Calculated properties

At the r2SCAN with HSE06's shift level, Ge20Si20Te60 glass (remark: a learned potential made the glass) shows an optical constant n at 1550 nm of 3.552.

According to r2SCAN with HSE06's shift, amorphous Sb41As5Se54 (remark: a learned potential made the glass) has an optical constant n at 1550 nm of 3.522.

At the r2SCAN with HSE06's shift level, Si13In10As6S71 glass (remark: a learned potential made the glass) shows an optical constant n at 1550 nm of 2.123.

According to r2SCAN with HSE06's shift, amorphous Ge32Te40Se28 (remark: a learned potential made the glass) has an optical constant n at 1550 nm of 3.565.

At the r2SCAN with HSE06's shift level, Ge35Sb24Te29S12 glass (remark: a learned potential made the glass) shows an optical constant n at 1550 nm of 4.665.

According to r2SCAN with HSE06's shift, Sb31Ge17Te52 glass (remark: a learned potential made the glass) has an optical constant n at 1550 nm of 5.291.

According to r2SCAN with HSE06's shift, Sn14Se86 glass (remark: a learned potential made the glass) has an optical constant n at 1550 nm of 2.804.

At the r2SCAN with HSE06's shift level, Ge40Te60 glass (remark: a learned potential made the glass) shows an optical constant n at 1550 nm of 4.795.

According to r2SCAN with HSE06's shift, As31Te53Se16 glass (remark: a learned potential made the glass) has an optical constant n at 1550 nm of 4.333.

At the r2SCAN with HSE06's shift level, amorphous As34Ge27Te39 (remark: a learned potential made the glass) shows an optical constant n at 1550 nm of 4.056.

At the r2SCAN with HSE06's shift level, As26Se41Te33 glass (remark: a learned potential made the glass) shows an optical constant n at 1550 nm of 3.608.

At the r2SCAN with HSE06's shift level, amorphous As23Ag21Ge9Se47 (remark: a learned potential made the glass) shows an optical constant n at 1550 nm of 3.579.